Simulation summary

[r2SCAN+rVV10 shifted to the HSE06 gap] potassium thulium bismuth selenide (K3Tm2BiSe6) (#12): n(0) = 2.47, ε_∞ = 6.09, RI at 589 nm = 2.66, birefringence in the long-wavelength limit = 0.175, optical birefringence at 589 nm = 0.238, V_d = 9.9
[r2SCAN+rVV10 shifted to the HSE06 gap] calcium tin iodide (CaSn2I6) (#166): n(0) = 2.42, ε_∞ = 5.84, RI at 589 nm = 2.64, birefringence in the long-wavelength limit = 0.056, optical birefringence at 589 nm = 0.089, direct absorption onset at α = 1 μm⁻¹ = 2.74 eV
[r2SCAN shifted to the HSE06 gap] cesium plutonium tantalum oxide (CsPuTaO6) (#74): n(0) = 2.13, ε_∞ = 4.55, RI at 589 nm = 2.24, birefringence in the long-wavelength limit = 0.028, optical birefringence at 589 nm = 0.053, direct absorption onset at α = 1 μm⁻¹ = 2.64 eV
[r2SCAN shifted to the HSE06 gap] CsHSO4 (P21/m): n(0) = 1.55, ε_∞ = 2.40, RI at 589 nm = 1.56, birefringence in the long-wavelength limit = 0.057, optical birefringence at 589 nm = 0.059, V_d = 81
[r2SCAN+U shifted to the HSE06 gap] lithium lanthanum chromium oxide (LiLa2CrO6) (#2): n(0) = 2.00, ε_∞ = 3.99, RI at 589 nm = 2.08, birefringence in the long-wavelength limit = 0.106, optical birefringence at 589 nm = 0.194, direct absorption onset at α = 1 μm⁻¹ = 2.32 eV
[r2SCAN shifted to the HSE06 gap] calcium zinc phosphide (Ca2ZnP2) (#194): n(0) = 3.02, ε_∞ = 9.10, RI at 589 nm = 3.77, birefringence in the long-wavelength limit = 0.048, optical birefringence at 589 nm = 1.379, direct absorption onset at α = 1 μm⁻¹ = 1.65 eV
[r2SCAN shifted to the HSE06 gap] CsK2AsF6 (P21/c): n(0) = 1.54, ε_∞ = 2.38, RI at 589 nm = 1.56, birefringence in the long-wavelength limit = 0.005, optical birefringence at 589 nm = 0.006, V_d = 40
[r2SCAN+rVV10 shifted to the HSE06 gap] cesium indium tin bromide (CsInSnBr4) (#107): n(0) = 2.24, ε_∞ = 5.01, RI at 589 nm = 2.35, birefringence in the long-wavelength limit = 0.179, optical birefringence at 589 nm = 0.138, direct absorption onset at α = 1 μm⁻¹ = 1.66 eV
[r2SCAN+rVV10 shifted to the HSE06 gap] C9H7ClN2 (#2): n(0) = 1.90, ε_∞ = 3.62, RI at 589 nm = 1.98, birefringence in the long-wavelength limit = 0.672, optical birefringence at 589 nm = 0.799, V_d = 14
[r2SCAN+U shifted to the HSE06 gap] SrCo2(HAsO4)(AsO4)(OH)·H2O (#14): n(0) = 1.76, ε_∞ = 3.10, RI at 589 nm = 1.78, birefringence in the long-wavelength limit = 0.027, optical birefringence at 589 nm = 0.029, V_d = 47
[r2SCAN shifted to the HSE06 gap] rubidium barium osmium oxide (RbBa2OsO5) (#71): n(0) = 2.19, ε_∞ = 4.78, RI at 589 nm = 2.39, birefringence in the long-wavelength limit = 0.328, optical birefringence at 589 nm = 0.651, direct absorption onset at α = 1 μm⁻¹ = 2.61 eV
[r2SCAN+U+rVV10 shifted to the HSE06 gap] cesium lithium iron chloride (CsLiFe2Cl6) (#1): n(0) = 1.67, ε_∞ = 2.80, RI at 589 nm = 1.70, birefringence in the long-wavelength limit = 0.028, optical birefringence at 589 nm = 0.031, V_d = 36
[r2SCAN+rVV10 shifted to the HSE06 gap] Cs3Bi3SnS8 (R-3m): n(0) = 2.56, ε_∞ = 6.58, RI at 589 nm = 2.80, birefringence in the long-wavelength limit = 0.214, optical birefringence at 589 nm = 0.311, direct absorption onset at α = 1 μm⁻¹ = 2.46 eV
[r2SCAN+rVV10 shifted to the HSE06 gap] sodium uranium tin selenide (Na3USn2Se6) (#12): n(0) = 2.93, ε_∞ = 8.60, RI at 589 nm = 3.06, birefringence in the long-wavelength limit = 0.508, optical birefringence at 589 nm = 0.450, direct absorption onset at α = 1 μm⁻¹ = 1.35 eV
[r2SCAN shifted to the HSE06 gap with spin–orbit coupling] BiNaSeS (#160): n(0) = 3.21, ε_∞ = 10.3, RI at 589 nm = 3.99, birefringence in the long-wavelength limit = 0.329, optical birefringence at 589 nm = 0.824, direct absorption onset at α = 1 μm⁻¹ = 1.49 eV
[r2SCAN+rVV10 shifted to the HSE06 gap] C10H18CaCl2N2O4 (#14): n(0) = 1.62, ε_∞ = 2.63, RI at 589 nm = 1.64, birefringence in the long-wavelength limit = 0.063, optical birefringence at 589 nm = 0.067, V_d = 59